{"compound": "CaHf4Nb6Sn4C8", "space_group": "P2/m", "method": "r2SCAN meta-GGA", "magnetic moment [μB/formula unit]": 0.00}